Simulation summary

yttrium carbonate in I2<sub>1</sub>3, No. 199, N<sub>O</sub> defect, on the 24c site with fractional coordinates (0.0, 0.37, 0.27) by r2SCAN with HSE06 band edges => E<sub>ZPL</sub> (electron capture, initial charge 0) 4.52 eV, Franck–Condon shift for electron capture at charge 0 1.79 eV, avg. phonon energy (e⁻ capture at q = 0) 75 meV, lower-bound Huang-Rhys factor for capture of an electron by the defect with charge 0 23.9, peak emission energy E<sub>em</sub> for electron capture at charge 0 (if radiative) 2.73 eV
half-Heusler TiPtGe in F-43m, at 3 GPa by DFT (PBEsol) => wavenumber of the lowest-lying optical phonon at the Brillouin zone centre (negative if imaginary) 205.4 cm⁻¹, lattice thermal conductivity (κ<sub>xx</sub> + κ<sub>yy</sub> + κ<sub>zz</sub>)/3 at 300 K 30.79 W/m·K, isotropic average of the lattice thermal conductivity tensor at 300 K in the absence of isotopic disorder 31.72 W/m·K
Sc<sub>2</sub>TeS<sub>2</sub> in Immm, No. 71, N<sub>S</sub> defect, optimal growth conditions for forming the defect by r2SCAN+rVV10 with HSE06 band edges (remark: further charges may be stable) => formation energy E<sub>f</sub> of the defect with charge +1 for a Fermi level at the top of the valence band 1.50 eV, formation energy E<sub>f</sub> of the defect with charge -1 for a Fermi level at the top of the valence band 1.62 eV
Pd2In in R3m by BEEF-vdW => V/N 18.2 A^3/atom